Calculated properties

* BaSr4Au2O8 (barium strontium gold oxide) (space group I4/mmm, #139): r2SCAN meta-GGA ⟨q_Bader⟩(Ba) 1.56 e, ⟨q_Bader⟩(Sr) 1.59 e, ⟨q_Bader⟩(Au) 0.97 e, ⟨q_Bader⟩(O) -1.23 e
* PbTiO4 (space group I41md): r2SCAN meta-GGA me* 0.48 m_0
* InGaN (In content 12.5%)/InAlN (In content 31.25%), pseudomorphic on In0.3125Al0.6875N(0001): HSE06+SOC band offset CBM(In0.3125Al0.6875N) − CBM(In0.125Ga0.875N) 0.221 eV, computed energy gap of In0.125Ga0.875N 2.67 eV, computed energy gap of In0.3125Al0.6875N 2.95 eV
* La3CuSi2 (lanthanum copper silicide) (space group Pnma, #62), (001) surface plane: r2SCAN+rVV10 surface energy 1.01 J/m²